Computed values

According to r²SCAN, Ni₂CuAl₃ (P4/mmm, no. 123) has a CIELAB lightness of 80, a CIELAB a* (+ red, − green) of -10, a CIE 1976 b* coordinate of 5 and a CIELAB chroma of 11.
At the r2SCAN+rVV10 level, CdZnTeSe (I2₁2₁2₁, no. 24) shows a B0 of 53 GPa.
According to r²SCAN, BiMgO3 (Pnma) has an avg. Bader charge (Bi) of 2.17 e, an avg. Bader charge (Mg) of 1.76 e and an avg. Bader charge (O) of -1.31 e.
According to MACE-MPA-0 (machine-learned potential), RuCo₂NiRh₂Al₆ (Pmm2, no. 25) has a G_VRH of 103.8 GPa, a Young's modulus (Voigt–Reuss–Hill average) of 263.5 GPa, a Γ-point frequency of the computational cell's topmost phonon branch of 393.4 1/cm, a mixing energy relative to RuCo₂Ni₃Al₆ and RuCo₂Rh₃Al₆ in the Pmm2 structure of 6.561 meV/atom, a ν_VRH of 0.270 and a polycrystalline P-wave velocity of 6.847 km s⁻¹.
According to PBEsol+DMFT at 600 K with a fixed double counting, paramagnetic, CaCoSiH (P4/nmm) (double counting: fixed, bands: pbesol, kelvin: 600) has a paramagnetic DMFT band gap of 0.0 eV, a DFT+DMFT mass enhancement factor of 1.20, a DMFT-calculated electronic heat capacity coefficient per f.u. of 3.0 mJ/(mol K²), a largest long-lived local moment along one axis in paramagnetic DMFT of 0.10 μB and a largest DMFT instantaneous local moment m_inst along the spin quantisation axis of 1.34 μB.
According to PET-OMAD-S+D3(BJ) (machine-learned potential), MgZn₅S₆ (Pmm2, no. 25) has a min. optical phonon freq. at Γ (imag. as negative) of 51.51 1/cm, a κl,avg (300 K) of 18.73 W/mK and an average lattice thermal conductivity of the isotopically pure crystal at 300 K of 19.83 W/mK.
According to r²SCAN, Y5N (R-3m) (-1.5% uniaxial strain along [1-100]) has an electronic density of states near the Fermi level (within about 0.2 eV) of 0.999 states/eV per atom, an energy difference ΔE with respect to the unstrained lattice of 1.723 meV/atom and a uniaxial stress (tension positive) of -1.352 GPa.
According to PBEsol+DMFT at 600 K, paramagnetic, MnMoO₆ (Pc, no. 7) (double counting: following, bands: pbesol, kelvin: 600) has a paramagnetic DMFT band gap of 0.0 eV, a DFT+DMFT mass enhancement factor of 1.62, a DMFT-calculated electronic heat capacity coefficient per f.u. of 20.1 mJ/(mol K²), a local magnetic moment at long times in dynamical mean-field theory of 0.80 μB and an instantaneous on-site magnetic moment m_inst (DMFT) of 1.96 μB.